First-principles data

We ran MACE-MPA-0 (machine-learned potential) on LaEuMn2O6 (space group P4/mmm, No. 123) and found that its unit cell volume (Z = 1) is 120.7 Å³.